DFT results

crystal	method	remark	result
Fm-3m CrN(100) on a F-43m TiPtGe(100) substrate	r²SCAN+rVV10 with HSE06 band edges	-	valence band offset ΔE_v (positive if lower in TiPtGe) -0.597 eV; conduction band offset ΔE_c (positive if lower in TiPtGe) -0.483 eV
C2/c GdNbO4(22-1) on a Fm-3m Na2O(111) substrate	r²SCAN+rVV10 with HSE06 band edges	4f levels left out	valence band offset ΔE_v (positive if lower in Na2O) -1.62 eV; conduction band offset ΔE_c (positive if lower in Na2O) -0.03 eV
I-42m Cu2HgGeS4(001) on a Fm-3m Ba2MgWO6(100) substrate	r²SCAN+rVV10 with HSE06 band edges	-	valence band offset ΔE_v (positive if lower in Ba2MgWO6) 1.67 eV; conduction band offset ΔE_c (positive if lower in Ba2MgWO6) -1.53 eV
P4/nmm LaOBr(001) on a R-3m CuCrO2(1-102) substrate	r²SCAN+rVV10 with HSE06 band edges	-	valence band offset ΔE_v (positive if lower in CuCrO2) -2.35 eV; conduction band offset ΔE_c (positive if lower in CuCrO2) -0.586 eV
Pnnm PtO2(110) on a P-1 In4Sn3O12(01-1) substrate	r²SCAN+rVV10 with HSE06 band edges	-	valence band offset ΔE_v (positive if lower in In4Sn3O12) 0.96 eV; conduction band offset ΔE_c (positive if lower in In4Sn3O12) 0.29 eV
Pnma LaAsTe(100) on a Pmn21 Cu2HgSiS4(110) substrate, fit 2	r²SCAN+rVV10 with HSE06 band edges	-	valence band offset ΔE_v (positive if lower in Cu2HgSiS4) 1.50 eV; conduction band offset ΔE_c (positive if lower in Cu2HgSiS4) 0.310 eV
Pm-3m SrTiO3(100) on a F-43m BeSe(110) substrate	r²SCAN+rVV10 with HSE06 band edges	-	valence band offset ΔE_v (positive if lower in BeSe) -1.46 eV; conduction band offset ΔE_c (positive if lower in BeSe) -1.46 eV
P-4m2 InGaAs2(100) [zincblende (110)] on a Pbam Bi2Al4O9(100) substrate, fit 2	r²SCAN+rVV10 with HSE06 band edges	-	valence band offset ΔE_v (positive if lower in Bi2Al4O9) 2.47 eV; conduction band offset ΔE_c (positive if lower in Bi2Al4O9) -0.831 eV
F-43m CdS(100) on a Cmcm Sr3Sn2O7(100) substrate	r²SCAN+rVV10 with HSE06 band edges	-	valence band offset ΔE_v (positive if lower in Sr3Sn2O7) 0.87 eV; conduction band offset ΔE_c (positive if lower in Sr3Sn2O7) -1.15 eV
P3121 AlPO4(10-10) on Pna21 ZnSiN2(010)	r²SCAN+rVV10 with HSE06 band edges	-	valence band offset ΔE_v (positive if lower in ZnSiN2) -3.62 eV; conduction band offset ΔE_c (positive if lower in ZnSiN2) -0.654 eV
P21/m Bi2In4S9(001) on F-43m GaSb(110)	r²SCAN+rVV10 with HSE06 band edges	-	valence band offset ΔE_v (positive if lower in GaSb) -1.96 eV
P63/mmc WS2(0001) on a R-3m Ba2PCl(0001) substrate	r²SCAN+rVV10 with HSE06 band edges	-	valence band offset ΔE_v (positive if lower in Ba2PCl) -0.66 eV; conduction band offset ΔE_c (positive if lower in Ba2PCl) -0.97 eV